Simulation summary

When SnNiAc$_2$O$_6$ (P2$_1$/c) is calculated with r²SCAN+U, the formation energy is -2.78 eV per atom.